According to HSE06+BSE, Mg3BeO4 (Cm) has a binding energy of the lowest direct exciton of 0.542 eV, an energy of the lowest bright exciton of 4.992 eV and a refractive index at 589 nm with excitons of 1.787.
At the HSE06+BSE level, monoclinic Na4H2O2BrCl (Pm) (-3% [010] uniaxial strain) shows a binding energy of the lowest direct exciton of 0.779 eV, an energy of the lowest bright exciton of 3.906 eV and a refractive index at 589 nm with excitons of 1.771.
According to HSE06+BSE, tetragonal BeCN2 (I-4m2) (+2% strain along [001], no Poisson relaxation) has a binding energy of the lowest direct exciton of 1.205 eV and a refractive index at 589 nm with excitons of 2.028.
According to HSE06+BSE, cubic GaSbO4 (F-43m) has a binding energy of the lowest direct exciton of 1.378 eV.
At the G0W0+BSE level, orthorhombic GeH3Cl (Cmc21) (at 3 GPa) shows a binding energy of the lowest direct exciton of 0.766 eV, an energy of the lowest bright exciton of 6.949 eV and a refractive index at 589 nm with excitons of 1.854.
According to HSE06+BSE, α-TeO2 ((001)-plane biaxial strain: +1%) has a binding energy of the lowest direct exciton of 0.486 eV, a reflectance at 589 nm of 18.54 % and a refractive index at 589 nm of 2.512. When unstrained TeO2 (P41212) is measured, the refractive index is 2.35.
At the HSE06+BSE level, monoclinic CHN5O3 (Cc) shows a binding energy of the lowest direct exciton of 4.170 eV and an energy of the lowest bright exciton of 3.399 eV.
At the HSE06+BSE level, rhombohedral Ba2LaBiO6 (barium lanthanum bismuth oxide) (R-3) (remark: doubtful) shows a binding energy of the lowest direct exciton of 0.747 eV and a refractive index at 589 nm with excitons of 2.207.